BaB2SiTe6 (P1) / PET-MAD-S 1.6 (machine-learned potential) / lowest q = 0 optical phonon frequency ν_opt (minus sign if imaginary): 45.44 cm-1
TiPdAu (I4mm) / PBEsol / lowest q = 0 optical phonon frequency ν_opt (minus sign if imaginary): 136.0 cm-1
ZnRh2NiC (P4/mmm) / PBEsol / lowest q = 0 optical phonon frequency ν_opt (minus sign if imaginary): 94.78 cm-1
GeSi6C (P3m1), +0.5% biaxial strain in the (0001) plane / GFN1-xTB (tight binding) / lowest q = 0 optical phonon frequency ν_opt (minus sign if imaginary): 31.87 cm-1
ScSb2Se2S2Br (C2/m), +2% uniaxial strain along [010] / r²SCAN+D3(BJ) / lowest q = 0 optical phonon frequency ν_opt (minus sign if imaginary): 45.92 cm-1
CdZn3O4 (P-4m2) / MACE-MPA-0 (machine-learned potential) / lowest q = 0 optical phonon frequency ν_opt (minus sign if imaginary): 66.23 cm-1
Ca2La4Mn2ON (I4/mmm) / PBEsol / lowest q = 0 optical phonon frequency ν_opt (minus sign if imaginary): -42.66 cm-1
TiZrS2Se2 (P-3m1), at 6 GPa / r²SCAN+D3(BJ) / lowest q = 0 optical phonon frequency ν_opt (minus sign if imaginary): 50.12 cm-1
Sr2ZnO3 (Pnma), +2% biaxial strain in the (100) plane / r²SCAN / lowest q = 0 optical phonon frequency ν_opt (minus sign if imaginary): 60.22 cm-1 / ε_∞ (isotropic average): 3.768 / polarization-averaged long-wavelength refractive index: 1.941
Sn2HfGeP4 (Cm) / PBEsol / lowest q = 0 optical phonon frequency ν_opt (minus sign if imaginary): -57.92 cm-1
Si3Ge7 (R3m), +2% biaxial strain in the (0001) plane, other dimensions held / PET-OMat-S (machine-learned potential) / lowest q = 0 optical phonon frequency ν_opt (minus sign if imaginary): 48.49 cm-1
AlHfTaO6 (P4_2nm) / r²SCAN / lowest q = 0 optical phonon frequency ν_opt (minus sign if imaginary): 55.59 cm-1 / ε_∞ (isotropic average): 4.370 / polarization-averaged long-wavelength refractive index: 2.091 / double refraction (n_e − n_o): 0.116
PdAuMg (I4mm) / SevenNet-l3i5 (machine-learned potential) / lowest q = 0 optical phonon frequency ν_opt (minus sign if imaginary): 92.40 cm-1
Ba2InPO6 (Fm-3m), +2.25% biaxial strain in the (001) plane / LDA / lowest q = 0 optical phonon frequency ν_opt (minus sign if imaginary): 118.6 cm-1
TiSi2-type RuAl2, -3% biaxial strain in the (001) plane, other dimensions held / r²SCAN / lowest q = 0 optical phonon frequency ν_opt (minus sign if imaginary): 145.9 cm-1
ZrAuAl (F-43m) / PET-OMAD-S (machine-learned potential) / lowest q = 0 optical phonon frequency ν_opt (minus sign if imaginary): 194.0 cm-1
Os4Al3Si (P4/mmm), on the lattice of Fe4Al3Si / PET-OMat-S (machine-learned potential) / lowest q = 0 optical phonon frequency ν_opt (minus sign if imaginary): 101.4 cm-1
In4AlP5 (R3m) / r²SCAN / lowest q = 0 optical phonon frequency ν_opt (minus sign if imaginary): 41.62 cm-1 / mean κ_lat (T = 300 K): 33.04 W m-1 K-1 / κ_L (⊥ c, 300 K): 37.61 W m-1 K-1 / lattice thermal conductivity (κ_xx + κ_yy + κ_zz)/3 at 300 K with one isotope per element: 33.21 W m-1 K-1
Ag3AsS4 (I-42m) / HSE06 / lowest q = 0 optical phonon frequency ν_opt (minus sign if imaginary): 20.18 cm-1
MnPt5 (Cmmm), +2% biaxial strain in the (010) plane / PBEsol / lowest q = 0 optical phonon frequency ν_opt (minus sign if imaginary): 100.0 cm-1
Ni5In (P-62m), on the lattice of Cu5In / PBEsol / lowest q = 0 optical phonon frequency ν_opt (minus sign if imaginary): 108.8 cm-1
InAl3As4 (Pmm2) / GFN1-xTB (tight binding) / lowest q = 0 optical phonon frequency ν_opt (minus sign if imaginary): -40.82 cm-1
Heusler NbNi2Ga (Fm-3m) / PET-OMat-S (machine-learned potential) / lowest q = 0 optical phonon frequency ν_opt (minus sign if imaginary): 126.2 cm-1
Al2In2PAs3 (C2/m), +2.4% biaxial strain in the (001) plane / PBEsol / lowest q = 0 optical phonon frequency ν_opt (minus sign if imaginary): 52.97 cm-1